When Nb3Au on 3C-SiC(110) is calculated with r2SCAN, the interface energy is 1.63 J/m^2. We ran r2SCAN on a TiRe contact on ZnO(0001) and found that its interface energy is -1.36 J/m^2. When a Nb6C5 contact on InGaAs2(001) is calculated with r2SCAN, the interface energy is 1.06 J/m^2. When a C49-TiSi2 contact on Si(001) is calculated with r2SCAN, the interface energy is 1.61 J/m^2. When a TiC contact on Ge(001) is calculated with r2SCAN, the interface energy is 0.87 J/m^2. When CuS2 on Si(001) is calculated with r2SCAN, the interface energy is -0.22 J/m^2. When a TaRu contact on ZnO(0001) is calculated with r2SCAN, the interface energy is -1.10 J/m^2. We ran r2SCAN on a Ti3Pt5 contact on diamond(001) and found that its interface energy is 3.94 J/m^2. We ran r2SCAN on a Pt2Si contact on Si(001), with P segregated at the interface and found that its interface energy is 0.55 J/m^2. When a Ru2Si contact on CdZnTe2(110) is calculated with r2SCAN, the interface energy is 1.36 J/m^2. When an Os contact on SiGe(001) is calculated with r2SCAN, the interface energy is 1.51 J/m^2. When a TiRh3 contact on ZnO(0001) is calculated with r2SCAN, the interface energy is -1.15 J/m^2.